CsGa3I8 [C2/m]
functional: r2SCAN+rVV10
mean Bader basin volume V_Bader of Cs: 42.3 Å3
mean Bader basin volume V_Bader of Ga: 18.6 Å3
mean Bader basin volume V_Bader of I: 51.6 Å3

alpha-LiGaO₂
functional: r2SCAN
mean Bader basin volume V_Bader of Li: 3.0 Å3
mean Bader basin volume V_Bader of Ga: 6.8 Å3
mean Bader basin volume V_Bader of O: 12.7 Å3

MgPdCuAl [F-43m]
functional: r2SCAN
mean Bader basin volume V_Bader of Mg: 5.2 Å3
mean Bader basin volume V_Bader of Pd: 25.0 Å3
mean Bader basin volume V_Bader of Cu: 17.8 Å3
mean Bader basin volume V_Bader of Al: 9.6 Å3

RhPdCuSb [F-43m]
functional: r2SCAN
mean Bader basin volume V_Bader of Rh: 16.5 Å3
mean Bader basin volume V_Bader of Pd: 15.9 Å3
mean Bader basin volume V_Bader of Cu: 11.4 Å3
mean Bader basin volume V_Bader of Sb: 16.8 Å3

CaMgIn₂ [P4/mmm]
functional: r2SCAN
mean Bader basin volume V_Bader of Ca: 14.6 Å3
mean Bader basin volume V_Bader of Mg: 10.8 Å3
mean Bader basin volume V_Bader of In: 37.6 Å3

Sr₄RhPd [C2/c]
functional: r2SCAN
mean Bader basin volume V_Bader of Sr: 26.4 Å3
mean Bader basin volume V_Bader of Rh: 40.4 Å3
mean Bader basin volume V_Bader of Pd: 53.0 Å3

RaSiO₂(OH)₂ [P2₁/c]
functional: r2SCAN
mean Bader basin volume V_Bader of Ra: 28.1 Å3
mean Bader basin volume V_Bader of H: 2.0 Å3
mean Bader basin volume V_Bader of Si: 2.9 Å3
mean Bader basin volume V_Bader of O: 17.2 Å3

FeCu₄Au₅ [P4/mmm]
functional: r2SCAN
mean Bader basin volume V_Bader of Fe: 11.1 Å3
mean Bader basin volume V_Bader of Cu: 11.1 Å3
mean Bader basin volume V_Bader of Au: 18.2 Å3

Ce₂O₃ [Ia3̄]
functional: r2SCAN+U
mean Bader basin volume V_Bader of Ce: 19.3 Å3
mean Bader basin volume V_Bader of O: 16.6 Å3

Ni₂Zn [P3̄m1]
functional: r2SCAN
mean Bader basin volume V_Bader of Ni: 11.4 Å3
mean Bader basin volume V_Bader of Zn: 10.7 Å3

Sc₂HfNi₄Si₄ [Immm]
functional: r2SCAN
mean Bader basin volume V_Bader of Sc: 9.9 Å3
mean Bader basin volume V_Bader of Hf: 14.1 Å3
mean Bader basin volume V_Bader of Ni: 13.4 Å3
mean Bader basin volume V_Bader of Si: 16.4 Å3

Hf₃RhPd₂Al₃ [P6̄2m]
functional: r2SCAN
mean Bader basin volume V_Bader of Hf: 14.3 Å3
mean Bader basin volume V_Bader of Rh: 29.3 Å3
mean Bader basin volume V_Bader of Pd: 26.3 Å3
mean Bader basin volume V_Bader of Al: 9.9 Å3

Ca₂AgSb₂ [C2/m]
functional: r2SCAN+rVV10
mean Bader basin volume V_Bader of Ca: 15.3 Å3
mean Bader basin volume V_Bader of Ag: 24.4 Å3
mean Bader basin volume V_Bader of Sb: 40.0 Å3

Sc₈P₃NS₄ [R3̄m]
functional: r2SCAN
mean Bader basin volume V_Bader of Sc: 10.4 Å3
mean Bader basin volume V_Bader of P: 25.6 Å3
mean Bader basin volume V_Bader of N: 17.5 Å3
mean Bader basin volume V_Bader of S: 25.0 Å3

TlErS₂ [R3̄m]
functional: r2SCAN+rVV10
mean Bader basin volume V_Bader of Tl: 28.9 Å3
mean Bader basin volume V_Bader of Er: 14.8 Å3
mean Bader basin volume V_Bader of S: 28.4 Å3

Zr₁₂AuAl₃ [P4/mmm]
functional: r2SCAN
mean Bader basin volume V_Bader of Zr: 19.4 Å3
mean Bader basin volume V_Bader of Au: 29.7 Å3
mean Bader basin volume V_Bader of Al: 24.3 Å3

Rb₂CuV₂O₄(PO₄)₂ [P2₁/c]
functional: r2SCAN+U
mean Bader basin volume V_Bader of Rb: 26.1 Å3
mean Bader basin volume V_Bader of Cu: 11.1 Å3
mean Bader basin volume V_Bader of V: 7.3 Å3
mean Bader basin volume V_Bader of P: 2.7 Å3
mean Bader basin volume V_Bader of O: 15.6 Å3

Zr₅Cu₄Zn [P4/mmm]
functional: r2SCAN
mean Bader basin volume V_Bader of Zr: 16.0 Å3
mean Bader basin volume V_Bader of Cu: 18.9 Å3
mean Bader basin volume V_Bader of Zn: 19.5 Å3

Sc₄NiIr₃ [I4/mmm]
functional: r2SCAN
mean Bader basin volume V_Bader of Sc: 9.8 Å3
mean Bader basin volume V_Bader of Ni: 17.6 Å3
mean Bader basin volume V_Bader of Ir: 24.8 Å3

SrN2Br2 [C2/m]
functional: r2SCAN+rVV10
mean Bader basin volume V_Bader of Sr: 19.7 Å3
mean Bader basin volume V_Bader of N: 19.1 Å3
mean Bader basin volume V_Bader of Br: 43.9 Å3

C₁₂H₁₀O₂S₂ [P2₁/c]
functional: r2SCAN+rVV10
mean Bader basin volume V_Bader of C: 10.1 Å3
mean Bader basin volume V_Bader of H: 6.7 Å3
mean Bader basin volume V_Bader of O: 15.8 Å3
mean Bader basin volume V_Bader of S: 22.8 Å3

Mg₃Ni [Pnma]
functional: r2SCAN
mean Bader basin volume V_Bader of Mg: 8.6 Å3
mean Bader basin volume V_Bader of Ni: 48.0 Å3

LiTl₂MnBr₅ [Cmc2₁]
functional: r2SCAN+U+rVV10
mean Bader basin volume V_Bader of Li: 3.8 Å3
mean Bader basin volume V_Bader of Tl: 30.6 Å3
mean Bader basin volume V_Bader of Mn: 12.7 Å3
mean Bader basin volume V_Bader of Br: 36.6 Å3

Mg₃Au₁₂Ga [P4/mmm]
functional: r2SCAN
mean Bader basin volume V_Bader of Mg: 5.6 Å3
mean Bader basin volume V_Bader of Au: 20.5 Å3
mean Bader basin volume V_Bader of Ga: 13.3 Å3